DFT (r2SCAN) predicts that Mn3Ge2 (space group R-3m) has a volume of the conventional unit cell (hexagonal axes, 30 atoms) of 452.4 Å³ and a volume per atom of 15.08 Å³.
DFT (PBEsol) gives Rh3CuZn4 (space group Cmcm) a volume of the conventional unit cell (32 atoms) of 415.7 Å³ and a volume per atom of 12.99 Å³.
DFT (PBEsol) gives Nb2ScLuSi2 (space group Ima2, #46) a volume of the conventional unit cell of 891.6 Å³, a number of atoms in the cell of 48 and a volume per atom of 18.58 Å³.
PET-MAD-S 1.6 (machine-learned potential) gives ZnMgO2 (space group R3m, #160) a volume of the conventional unit cell (hexagonal axes) of 141.8 Å³, a number of atoms in the cell of 12 and a volume per atom of 11.81 Å³.